Calculated properties

| formula | space group | functional | result |
|---|---|---|---|
| RuCu$_2$NaCl$_8$ | P$\bar{1}$ | r2SCAN+rVV10 | energy above hull 44 meV/atom; cohesive energy 3.21 eV/atom; density 3.35 g/cm³ |
| KPa2O5F | P4/mmm | r²SCAN | energy above hull 67 meV/atom; cohesive energy 6.79 eV/atom; density 6.06 g/cm³; formation energy with spin-orbit coupling -3.622 eV/atom |
| TiBeRb$_2$Se$_4$ | Fddd | r2SCAN+rVV10 | energy above hull 0.0 meV/atom; cohesive energy 3.99 eV/atom; density 3.83 g/cm³ |
| Ti$_3$CuLa$_2$Sr$_2$O$_{12}$ | P4/mmm | r²SCAN | energy above hull 37 meV/atom; cohesive energy 6.41 eV/atom; density 5.60 g/cm³ |
| CuCa$_2$Po$_4$O$_{10}$Cl$_2$ | P$\bar{1}$ | r2SCAN+U | energy above hull 0.0 meV/atom; density 6.07 g/cm³; formation energy with spin-orbit coupling -1.528 eV/atom |
| Te$_6$O$_{11}$Br$_2$ | Cmcm | r2SCAN+rVV10 | energy above hull 0.0 meV/atom; cohesive energy 3.64 eV/atom; density 5.80 g/cm³; formation energy with spin-orbit coupling -1.024 eV/atom |
| TiSrH$_5$ | Pnma | r²SCAN | energy above hull 0.0 meV/atom; cohesive energy 3.14 eV/atom; density 3.13 g/cm³ |
| TlGeCl$_3$ | P2$_1$/m | r2SCAN+rVV10 | energy above hull 0.0 meV/atom; cohesive energy 3.17 eV/atom; density 4.56 g/cm³; formation energy with spin-orbit coupling -1.062 eV/atom |
| La$_3$NSe$_3$ | C2/m | r2SCAN+rVV10 | energy above hull 65 meV/atom; cohesive energy 5.83 eV/atom; density 5.82 g/cm³ |
| Rb2HgPo | Fm-3m | r2SCAN+rVV10 | energy above hull 0.0 meV/atom; cohesive energy 2.02 eV/atom; density 5.99 g/cm³; formation energy with spin-orbit coupling -0.756 eV/atom |
| CaMgGeCl6 | P42nm | r2SCAN+rVV10 | energy above hull 54 meV/atom; cohesive energy 3.72 eV/atom; density 2.57 g/cm³ |
| CdS6I2 | C2/m | r2SCAN+rVV10 | energy above hull 40 meV/atom; cohesive energy 2.72 eV/atom; density 3.71 g/cm³; formation energy with spin-orbit coupling -0.192 eV/atom |